First-principles data

When CuP10 (space group P-1) is calculated with HSE06, the theoretical electronic band gap of a single layer is 1.97 eV.